| crystal | space group | method | result |
|---|---|---|---|
| ordered Ba0.75Sr0.25SbH | #1 | PBEsol | conventional cell volume (12 atoms) 320.0 Å³ |
| CsKNa2 | #123 | PBEsol | volume of the unit cell 235.8 Å³; number of formula units Z 1 |
| V3Mn3Sn2 | #187 | PET-OMat-S (machine-learned potential) | unit cell volume (Z = 1) 116.3 Å³ |
| Y2Te | #139 | PBEsol | unit-cell volume 315.4 Å³; number of formula units Z 4 |
| Al2Ru | Fm-3m | PBEsol | cell volume V 197.2 Å³; number of atoms in the cell 12 |
| Bi2VO5 | Cmc21 | r2SCAN | conventional cell volume (32 atoms) 493.0 Å³ |
| MoW2 | #69 | EAM (force field) | unit cell volume 190.1 Å³; number of atoms in the cell 12; volume per atom 15.84 Å³ |
| AgScPbO4 | #82 | HSE06 | volume of the conventional unit cell (14 atoms) 266.3 Å³; volume per atom 19.02 Å³ |
| Ga4AsP3 | P-43m | PET-MAD-S 1.6 (machine-learned potential) | volume of the conventional unit cell (8 atoms) 166.8 Å³ |
| RbLi3Br4 | #31 | r2SCAN | cell volume V 478.4 Å³; number of formula units Z 2 |
| Cu4Sn2Se3STe2 | P1 | HSE06 | cell volume (12 atoms) 296.4 Å³; volume per atom 24.70 Å³ |
| InZn | Fd-3m | LDA | cell volume 314.5 Å³; number of atoms in the cell 16 |
| Cs3Ni2Cl7 | #65 | r²SCAN+U | unit cell volume (Z = 2) 719.5 Å³ |
| Co3NiSi8 | Cmmm | PBEsol | unit cell volume (24 atoms) 301.5 Å³ |
| NiCr2ZrO6 | #7 | r²SCAN+U | volume of the conventional unit cell 202.2 Å³; number of formula units Z 2 |
| InGaSc2Al2N6 | #8 | PBEsol | unit cell volume (Z = 2) 302.5 Å³; volume per atom 12.61 Å³ |